First-principles data

## HgZnTe2 (P-4m2)
r2SCAN+rVV10 results
cell volume V: 125.0 Å³
number of atoms in the cell: 4

## wurtzite AlN (P63mc)
r2SCAN+D3(BJ) results
unit-cell volume: 41.22 Å³
number of formula units Z: 2

## Fe8Ge3O16 (P1)
r2SCAN+U results
conventional cell volume: 293.2 Å³
number of formula units Z: 1

## LaSnB12 (Fm-3m)
r²SCAN results
conventional cell volume: 580.7 Å³
number of atoms in the cell: 56

## Rb3Bi2 (C2/c)
SevenNet-0 (machine-learned potential) results
cell volume: 962.6 Å³
number of atoms in the cell: 20
volume per atom: 48.13 Å³

## Y4GaN3 (P63/mmc)
r²SCAN results
unit cell volume: 275.0 Å³
number of atoms in the cell: 16
volume per atom: 17.19 Å³

## Mg2HgZn5Se8 (P3m1)
SevenNet-0 (machine-learned potential) results
cell volume V: 404.7 Å³
number of atoms in the cell: 16

## CaPb2SnTeS3 (Pm)
PBEsol results
unit-cell volume (8 atoms): 213.6 Å³
volume per atom: 26.70 Å³